Calculated properties

DFT (r2SCAN) predicts that BaTa2Se2S4 in Cm has a volume of the conventional unit cell (18 atoms) of 504.7 Å³. DFT (r2SCAN) gives CuZn2GaSe4 in I-4 a volume of the conventional unit cell of 356.0 Å³ and a number of atoms in the cell of 16. DFT (PBEsol) predicts that the potassium gold copper telluride K2AuCuTe2 in C2/m has a volume of the conventional unit cell (12 atoms) of 417.8 Å³ and a volume per atom of 34.81 Å³. MACE-MPA-0 (machine-learned potential) predicts that La2Pd2In in P4/mbm has a volume of the conventional unit cell of 253.2 Å³, a number of formula units Z of 2 and a volume per atom of 25.32 Å³.